First-principles data

[DFT-r2SCAN] ZnGeO2 (P1): total spin moment per formula unit = 0.00 μB
[SCAN+rVV10] CoPdNi4 (P3m1) (remark: another spin order may be lower): total spin moment per formula unit = 5.09 μB
[r²SCAN+D4] SICl3 (I-43m): total spin moment per formula unit = 0.00 μB
[DFT-r2SCAN] Ca2BeSi2O7 (P-421m): total spin moment per formula unit = 0.00 μB
[r²SCAN+D4] BiCuTe (P3m1): total spin moment per formula unit = 0.00 μB
[LDA+U] GdCoGe3 (Pmn21) (remark: another spin order may be lower): total spin moment per formula unit = 7.02 μB
[DFT-r2SCAN] Ti4HgCdZn2B7 (P-3m1): total spin moment per formula unit = 0.00 μB
[r²SCAN+rVV10] La2CrN4 (P21/m): total spin moment per formula unit = 0.00 μB
[r²SCAN+rVV10] Ba6Bi2AsN (Fm-3m): total spin moment per formula unit = 0.00 μB
[DFT-r2SCAN] CoIrZnGa (F-43m): total spin moment per formula unit = 0.00 μB
[DFT (LDA)] Co6Cu2AgAl6 (Fmmm) (remark: another spin order may be lower): total spin moment per formula unit = 6.36 μB
[DFT-r2SCAN] Co2BeSi (Fm-3m): total spin moment per formula unit = 0.00 μB
[r²SCAN+rVV10] VPtSe4 (P-3m1) (remark: another spin order may be lower): total spin moment per formula unit = 1.21 μB
[rev-vdW-DF2] scheelite-type NaIO4 (I41/a): total spin moment per formula unit = 0.00 μB
[DFT-PBEsol] Fe5Co6Ga (Cmmm) (remark: another spin order may be lower): total spin moment per formula unit = 23.12 μB
[r²SCAN+rVV10] Ca3Fe2O5Br2 (I4mm): total spin moment per formula unit = 0.00 μB
[DFT-PBE] ZrCo5 (F-43m): total spin moment per formula unit = 6.68 μB
[B3LYP] Pb7Ti16O46(CO2) (C2/m): total spin moment per formula unit = 0.00 μB
[DFT-PBE] CaSn2Bi (P4/mmm): total spin moment per formula unit = 0.00 μB
[MS2] Mn2Al2PbGe (P4mm) (remark: another spin order may be lower): total spin moment per formula unit = 3.45 μB
[OFR2] Fe2CoNiGe8 (Immm) (remark: another spin order may be lower): total spin moment per formula unit = 1.31 μB
[DFT-r2SCAN] BaAg2As2 (I4/mmm): total spin moment per formula unit = 0.00 μB
[SCAN] SrCuMnGe2 (I-4m2) (remark: other calculations of this phase find no net moment): total spin moment per formula unit = 3.84 μB
[DFT-r2SCAN] BaMn4FeGe2Sb (P4mm): total spin moment per formula unit = 0.00 μB
[DFT-r2SCAN] Ag2ZnGeTe4 (I-4): total spin moment per formula unit = 0.00 μB
[DFT-r2SCAN] Sc4FeCo3 (I4/mmm): total spin moment per formula unit = 1.0 μB
[DFT-r2SCAN] CrMnGaC (R3m): total spin moment per formula unit = 0.00 μB
[DFT-PBE] Sc9Ni5Ge8 (Immm): total spin moment per formula unit = 0.00 μB
[r²SCAN+rVV10] stannite Cu2HgGeTe4 (I-42m): total spin moment per formula unit = 0.00 μB
[DFT-r2SCAN] shandite-type Pd3Pb2S2: total spin moment per formula unit = 0.00 μB
[r²SCAN+rVV10] Pb31OsSe32 (Fmm2): total spin moment per formula unit = 0.00 μB
[DFT-r2SCAN] Na4GeO4 (P-1): total spin moment per formula unit = 0.00 μB